formula  symmetry  case  method  remark  electronic heat capacity coefficient γ [mJ/(mol K²)]
Ti6O  P-31m, no. 162  +3.6% uniaxial strain along [0001], other dimensions held  PBEsol+DMFT  -  15.743
PdNiAgIn2  P3m1, no. 156  at 4 GPa  PBEsol+DMFT  -  6.795
NbIrIn  P-62m, no. 189  -  PBEsol+DMFT  -  3.660
Ti4CuNiAl6  P-3m1, no. 164  -  PBEsol+DMFT  -  35.15
NbCo3  Pmmn, no. 59  (001) surface plane, 9.0 Å film  PBEsol+DMFT  -  32.704
Ru3AlCo3  R3m  -  PBEsol+DMFT  not the ground state  53.193
Sc2Ni2Ge  Immm, no. 71  -  PBEsol+DMFT  -  9.290
ZrNbW  Imma, no. 74  -  PBEsol+DMFT  -  7.629